{"compound": "Au4CuIn", "space_group": "C2/m, #12", "method": "hybrid DFT (HSE06)", "unit cell volume [Å³]": 207.8, "number of formula units Z": 2}
{"compound": "La2NiRh4As3", "space_group": "P-4m2", "method": "DFT (r2SCAN)", "unit-cell volume (Z = 1) [Å³]": 180.9, "volume per atom [Å³]": 18.09}
{"compound": "CsNiNbO2F4", "space_group": "C2", "method": "r2SCAN+U", "unit-cell volume (Z = 4) [Å³]": 578.9}
{"compound": "BaMgSe2O8", "space_group": "R-3, #148", "method": "hybrid DFT (HSE06)", "cell volume (hexagonal axes) [Å³]": 507.2, "number of atoms in the cell": 36, "volume per atom [Å³]": 14.09}
{"compound": "Cu16Cd7SnSi8S32", "space_group": "Cm, #8", "method": "hybrid DFT (HSE06)", "unit cell volume (Z = 2) [Å³]": 2513, "volume per atom [Å³]": 19.63}
{"compound": "Fe3Ir5", "space_group": "Cmmm, #65", "method": "DFT (r2SCAN)", "volume of the conventional unit cell [Å³]": 217.1, "number of atoms in the cell": 16}
{"compound": "Ba2AuBi", "space_group": "P4/mmm, #123", "method": "r2SCAN+rVV10", "unit cell volume [Å³]": 142.4, "number of atoms in the cell": 4}
{"compound": "KCl", "method": "DFT (r2SCAN)", "volume of the conventional unit cell [Å³]": 249.3, "number of atoms in the cell": 8}
{"compound": "Sr2YNbO6", "space_group": "P21/c", "method": "DFT (PBEsol)", "unit cell volume (Z = 2) [Å³]": 277.2}
{"compound": "La2NiZnB", "space_group": "P4/mmm, #123", "method": "SCAN+rVV10", "volume of the unit cell [Å³]": 110.6, "number of formula units Z": 1, "volume per atom [Å³]": 22.12}
{"compound": "L12 TiPt3", "method": "DFT (PBEsol)", "volume of the conventional unit cell (4 atoms) [Å³]": 59.24}
{"compound": "Na2Al2SnS6", "space_group": "C2/m, #12", "method": "DFT (r2SCAN)", "unit cell volume (Z = 2) [Å³]": 449.0}
{"compound": "AlB2-type HfB2", "space_group": "P6/mmm", "method": "DFT (r2SCAN)", "unit cell volume (Z = 1) [Å³]": 29.64, "volume per atom [Å³]": 9.881}
{"compound": "Co3Ni2Si10", "space_group": "C2/m, #12", "method": "DFT (PBE)", "unit cell volume [Å³]": 388.3, "number of formula units Z": 2}
{"compound": "wolframite-type FeMoO4", "method": "DFT (r2SCAN)", "unit cell volume [Å³]": 128.3, "number of formula units Z": 2, "volume per atom [Å³]": 10.69}
{"compound": "YZr12C8O8", "space_group": "R-3m", "method": "DFT (r2SCAN)", "unit-cell volume (hexagonal axes) [Å³]": 1221, "number of formula units Z": 3}
{"compound": "Au4PF", "space_group": "P-43m, #215", "method": "PBE+D3(BJ)", "volume of the conventional unit cell (Z = 1) [Å³]": 134.9}
{"compound": "MnTiVS4", "space_group": "Cm, #8", "method": "DFT (PBEsol)", "cell volume [Å³]": 207.5, "number of atoms in the cell": 14}
{"compound": "B2 PdAl", "space_group": "Pm-3m, #221", "method": "DFT (PBEsol)", "unit cell volume (2 atoms) [Å³]": 28.28}
{"compound": "Cs2TiPCl", "space_group": "P-6m2, #187", "method": "PET-OMat-S (machine-learned potential)", "unit cell volume (5 atoms) [Å³]": 190.2}
{"compound": "Zn2TiO4", "space_group": "P-3m1", "method": "DFT (r2SCAN)", "unit-cell volume [Å³]": 159.9, "number of formula units Z": 2}
{"compound": "Sc5GeTa18S36", "space_group": "P321, #150", "method": "r2SCAN+rVV10", "cell volume (Z = 1) [Å³]": 1118}
{"compound": "PbSnO3", "space_group": "P4mm", "method": "PET-OMAD-S (machine-learned potential)", "volume of the unit cell (5 atoms) [Å³]": 68.67}
{"compound": "Sc2Co2Al", "space_group": "Immm, #71", "method": "DFT (LDA)", "conventional cell volume (10 atoms) [Å³]": 148.3, "volume per atom [Å³]": 14.83}